Crystal, Symmetry, System, Theory, Surface energy γ [J/m²]
As2Ba2Cd, "Cmc21, #36", (0 1 1) surface, r2SCAN+rVV10, 0.7
cubic F3NiRb, -, "(2 1 0) surface, outermost layer half a layer of RbF, subsurface NiF2", r2SCAN+U, 0.8